When Cu₂ZnCa₃O₆ (P2/m) is calculated with r2SCAN, the cell volume V (Z = 1) is 141.6 Å³.

When RuCuAl2 (Cmme) is calculated with LDA, the volume of the conventional unit cell (16 atoms) is 205.1 Å³.

When AlRbCs₂F₆ (Fm3̄m) is calculated with SCAN+rVV10, the unit cell volume is 716.6 Å³ and the number of formula units Z is 4.

We ran r2SCAN on Al₄AuGdGe₂ (R3̄m) and found that its unit cell volume (hexagonal axes) is 478.1 Å³ and its number of formula units Z is 3.

We ran PBEsol on ZnPt₂Si₂ (C2/m) and found that its conventional cell volume (10 atoms) is 158.8 Å³.

When InCaSe₂ (P4/nmm) is calculated with PBEsol, the unit cell volume (Z = 2) is 201.0 Å³.

We ran r2SCAN on LaCF (C2/m) and found that its unit-cell volume (12 atoms) is 199.1 Å³.

We ran EAM (force field) on Mo₉Ti₂Ta (Immm) and found that its unit cell volume is 385.3 Å³ and its number of formula units Z is 2.

When Cu₁₃Ge₂ (P1̄) is calculated with r2SCAN, the cell volume V (15 atoms) is 179.4 Å³.

We ran revPBE+D3 on SnGeO₄ (I4₁md) and found that its cell volume is 273.6 Å³ and its number of atoms in the cell is 24.

We ran PBEsol on BaPbTi2O6 (I4mm) and found that its volume of the unit cell (20 atoms) is 253.8 Å³.

We ran r²SCAN+rVV10 on SnGe₃PbC₅ (R3m) and found that its volume of the conventional unit cell (hexagonal axes) is 415.3 Å³ and its number of formula units Z is 3.

When NaMo2S4 (P2/c) is calculated with r2SCAN, the volume of the unit cell (Z = 2) is 258.7 Å³.

We ran HSE06 on Ag₂MgSiS₄ (I4̄) and found that its unit cell volume is 349.8 Å³ and its number of formula units Z is 2.

We ran PBEsol on Al₄GaInP₂Sb₄ (Cm) and found that its unit-cell volume is 640.2 Å³ and its number of atoms in the cell is 24.

We ran r2SCAN on CdZnSr₄Ge₄O₂S₁₂ (P4̄) and found that its unit cell volume is 568.1 Å³, its number of formula units Z is 1 and its volume per atom is 23.67 Å³.